Calculated properties

Task: estimate the DFT (r2SCAN) result for (H3O)PbI3 (space group R3).
Answer: unit cell volume (hexagonal axes, Z = 6) 1406 Å³ and volume per atom 29.30 Å³

Q: What does WC give for Nowotny–Juza LiZnP?
A: The unit cell volume (12 atoms) is 186.1 Å³.

Task: estimate the DFT-PBEsol result for W2NbSb (space group P42/mmc).
Answer: volume of the unit cell (8 atoms) 135.0 Å³ and volume per atom 16.87 Å³

Task: estimate the r2SCAN+rVV10 result for BiSnSe2F (space group P4/nmm).
Answer: unit cell volume (Z = 2) 239.9 Å³

Q: What does DFT (LDA) give for NiCo3 (space group Pm-3m)?
A: The unit cell volume is 40.15 Å³, the number of atoms in the cell is 4 and the volume per atom is 10.04 Å³.

Task: estimate the r2SCAN+rVV10 result for Cs3Ge2Cl9 (space group P3m1).
Answer: unit cell volume (14 atoms) 411.2 Å³ and volume per atom 29.37 Å³

Task: estimate the DFT-PBEsol result for LaCo2Ge2 (space group I4/mmm).
Answer: unit cell volume 165.4 Å³, number of formula units Z 2 and volume per atom 16.54 Å³

Task: estimate the DFT-PBEsol result for SrV2PdSe8 (space group P-3).
Answer: cell volume V 284.5 Å³ and number of atoms in the cell 12

Q: What does PET-MAD-S 1.6 (machine-learned potential) give for Lu2SiO5 (space group I41/amd)?
A: The unit cell volume (Z = 4) is 443.4 Å³.

Task: estimate the DFT (r2SCAN) result for Ca7PbO4Po4 (space group I-42m).
Answer: volume of the conventional unit cell (32 atoms) 788.6 Å³

Task: estimate the DFT (r2SCAN) result for ordered Zr0.5Ti0.5B2 (space group P6/mmm).
Answer: unit cell volume (6 atoms) 56.34 Å³

Task: estimate the DFT (LDA) result for BaCaNi2Ru2Ge4 (space group C222).
Answer: cell volume 355.7 Å³ and number of formula units Z 2

Q: What does HSEsol give for CaGe3Se4 (space group Pm)?
A: The unit cell volume (8 atoms) is 188.4 Å³.

Task: estimate the DFT (r2SCAN) result for LaMgRh2Si2 (space group P-3m1).
Answer: unit cell volume 108.9 Å³ and number of atoms in the cell 6

Task: estimate the DFT (r2SCAN) result for Mn5Co (space group Cmmm).
Answer: unit-cell volume (12 atoms) 162.8 Å³ and volume per atom 13.57 Å³

Q: What does r2SCAN+U+rVV10 give for RbCuFeBr5 (space group P1)?
A: The unit-cell volume (16 atoms) is 479.0 Å³.